Calculated properties

orthorhombic MgNiSnO(PO₄)₂ (Pnma)
functional: r2SCAN+U
local magnetic moment on Ni: 1.73 Bohr magnetons

AuGaS2 (I-42d), on the lattice of AgGaS2
functional: B1WC
calculated E_g (direct): 0.881 eV

CoNi2InSb (P-6m2), neutral In interstitial, 30-atom cell, from the pure elements
functional: r2SCAN meta-GGA
ΔE_f: 0.15 eV

orthorhombic LaInSe₂ (Amm2)
functional: r2SCAN+rVV10 and r2SCAN
average electronic permittivity ε_el: 15.24

tetragonal URuGa₅ (P4/mmm)
functional: HSE06 hybrid DFT
remark: not the ground state
magnetic moment: 0.32 Bohr magnetons per atom

Li9BiSb2 (Immm)
functional: PET-OMAD-S (machine-learned potential)
G_Hill: 21.40 GPa
aggregate Young's modulus Y (VRH): 52.22 GPa
maximum zone-centre phonon frequency ω_max of the modelled cell: 397.0 cm⁻¹
mixing energy relative to Li₃Sb and Li₃Bi in the Fm3̄m structure: 1.339 meV/atom
Poisson's ratio (Hill): 0.220
v_L (polycrystal): 3.824 km s⁻¹

trigonal Mg₃Ta₆O₁₁ (P3̄m1)
functional: r2SCAN meta-GGA
electron–LO-phonon coupling constant α_e: 1.25
electron-polaron binding energy E_b: 95 meV
hole–LO-phonon Fröhlich coupling α_h: 1.46
hole-polaron binding energy E_b: 112 meV
average ħω_LO: 75 meV

monoclinic Pd₂GaAl₈ (C2/m)
functional: r2SCAN meta-GGA
lightness in the CIE L*a*b* color space: 87
CIELAB a* (+ red, − green): 0.00
b* value: -2
C*_ab: 3

PbFCl-type NdSF, O substitutional on F (O_F)
functional: HSE06 hybrid DFT
remark: further charges may be stable; 4f levels left out
(+1/-1) CTL above the VBM: 0.53 eV
(+1/-1) CTL below the CBM: 1.62 eV

monoclinic Rb₂NaUCl₆ (P2₁/c)
functional: r2SCAN+U
V_zz(Rb): -1.43 ×10²¹ V/m²
EFG asymmetry parameter η at the Rb site: 0.37
magnitude of e²qQ/h at the Rb site: 4.62 MHz
highest ν_NQR(Rb): 2.36 MHz
V_zz(Na): -0.129 ×10²¹ V/m²
EFG asymmetry parameter η at the Na site: 0.68

Zn2TeSe (R3m)
functional: r2SCAN meta-GGA
calculated bandgap: 1.04 eV
lab value: ZnSe0.5Te0.5 (alloy, F-43m): band gap 2.12 eV

monoclinic AgZnPO₄ (P2₁/c)
functional: r2SCAN meta-GGA
maximum phonon wavenumber: 1109 cm⁻¹
highest longitudinal-optic mode frequency at the Brillouin zone centre: 1109 cm⁻¹
⟨ω_ph⟩: 415 cm⁻¹
equivalent Debye temperature for the first phonon frequency moment: 796 K
widest gap in the phonon density of states: 306 cm⁻¹
zero-point energy correction: 77.1 meV/atom

orthorhombic Cu₃TaTe₂Se₂ (Cmm2)
functional: r2SCAN + spin-orbit coupling
intrinsic S at T = 900 K (DOS scattering model): 631 uV/K

rhombohedral BaPtZnIn (R3m), ε_[0001] = -0.75%, uniaxial
functional: r2SCAN meta-GGA
density of states within about 0.2 eV of the Fermi energy: 0.447 states/eV per atom
Fermi velocity averaged over the Fermi surface: 5.107 10⁵ m/s
ΔE vs. the undeformed cell: 0.351 meV/atom
uniaxial tensile stress (negative in compression): -0.445 GPa

PuZn2 (P6/mmm)
functional: HISS
calculated bandgap: 0.00 eV

trigonal Hf₃Co₈In (P3m1)
functional: r2SCAN + spin-orbit coupling
spin magnetization μ₀M: 0.74 T

rock-salt EuS (Fm3̄m)
functional: PBEsol, Reuss's bound at 300 K, on the crystal relaxed again in that
bulk modulus: 58 GPa
lab value: bulk modulus 61 GPa (cubic)

La6Ir3Cu (P21/m)
functional: r2SCAN meta-GGA
avg. Bader vol. (La): 26.6 Å³
avg. Bader vol. (Ir): 35.3 Å³
avg. Bader vol. (Cu): 31.8 Å³

trigonal TiVMn₃Fe₄Si₃ (P3m1)
functional: r2SCAN meta-GGA
calculated bandgap: 0.00 eV

cubic Sc₄Co₇Ge₆ (Im3̄m)
functional: r2SCAN meta-GGA
vibrational free energy at 50 K: 38 meV/atom
vibrational free energy at 100 K: 36 meV/atom
vibrational free energy at 200 K: 22 meV/atom
vibrational free energy at 298 K: -2 meV/atom
vibrational free energy at 600 K: -117 meV/atom
vibrational free energy at 1000 K: -329 meV/atom

monoclinic CsAlBP₂O₈(OH) (P2₁/c)
functional: r2SCAN meta-GGA
root mean square displacement (RMSD) of Cs along the crystallographic a axis at 298 K: 0.125 angstrom
rms displacement u_rms of Cs along [010] at T = 298 K: 0.116 angstrom
rms vibrational amplitude of cesium in the c direction at 298 K: 0.116 angstrom
root mean square displacement (RMSD) of Al along the crystallographic a axis at 298 K: 0.073 angstrom
rms displacement u_rms of Al along [010] at T = 298 K: 0.073 angstrom
rms vibrational amplitude of aluminum in the c direction at 298 K: 0.068 angstrom

Na4Er3YSe8 (R-3m)
functional: r2SCAN+rVV10
energy above the convex hull: 0.0 meV/atom
calculated density: 5.52 g cm⁻³

tetragonal MgInCrO₄ (P4₁22)
functional: r2SCAN+U
maximum sphere-projected spin moment: 2.46 Bohr magnetons
total energy of the lowest non-AM ordering minus that of the lowest AM ordering: -1.4 meV per magnetic atom

hexagonal AuCr₂HS₄ (P6̄m2)
functional: r2SCAN meta-GGA
conduction-band effective mass parallel to the ab plane: 0.99 mₑ
electron effective mass along the c axis: 0.68 mₑ

Sr3CrSe5 (P63/mcm)
functional: r2SCAN meta-GGA
calculated density: 5.21 g cm⁻³
energy relative to competing phases: 97 meV/atom
cohesion energy: 4.11 eV atom⁻¹
Fermi-level density of states: 0.06 per eV per atom

monoclinic Tl₅PuSe₄ (C2/m)
functional: r2SCAN+rVV10
magnitude of the Pu spin magnetic moment with spin-orbit coupling: 4.63 Bohr magnetons

monoclinic Bi₂AsSe₂ (C2/m)
functional: r2SCAN+D4
interlayer sliding barrier: 5.96 meV Å⁻²

AgTlTe (Cmcm)
functional: vdW-DF3-opt2
remark: doubtful: it includes the strain energy of another functional's geometry
relative energy E_rel (reference: Pnma structure): 13.69 meV/atom

Ta2Pd2GeSi (Pmc21)
functional: r2SCAN+D3(BJ)-ATM
density of states within about 0.4 eV of the Fermi energy: 0.492 states/eV per atom

trigonal Ba₃Si₆O₁₂N₂ (P3̄)
functional: r2SCAN meta-GGA
volume per atom: 13.8 Å^3/atom

rhombohedral Sb₂SeS₂ (R3̄m), n-type conduction
functional: HSE06 + spin-orbit coupling
(PF/τ)_max (300 K, abs(S) ≥ 100 μV/K): 4.2 ×10¹⁰ W/(m K² s)
(PF/τ)_max (600 K, abs(S) ≥ 100 μV/K): 9.5 ×10¹⁰ W/(m K² s)

ScAlO3 perovskite (Pnma), interstitial Sc
functional: r2SCAN with HSE06 band edges
remark: further charges may be stable
(+2/+1) CTL above the VBM: 4.58 eV
(+2/+1) CTL below the CBM: 1.99 eV